Calculated properties

According to HSE06 hybrid DFT, Sc3As2S (space group Immm) (at 15 gigapascals) has a softest optical mode frequency at q = 0 (negative if unstable) of 116.5 1/cm. According to r2SCAN+rVV10, La3Ni3Bi (space group P63/m) has a theoretical energy gap of 0.00 eV. At the r2SCAN meta-GGA level, HfAu6In (space group C2/m) shows a theoretical E_g^SOC of 0.00 eV. According to r2SCAN+rVV10, BaPdBr5 (space group C2/c) has an Im ε_inter at ħω = 0.5 eV of 0.81, an Im ε_inter at ħω = 0.75 eV of 1.6, an Im ε_inter at ħω = 1 eV of 1.5, an Im ε_inter at ħω = 1.25 eV of 1.6, an Im ε_inter at ħω = 1.5 eV of 2.2 and an Im ε_inter at ħω = 2 eV of 3.7.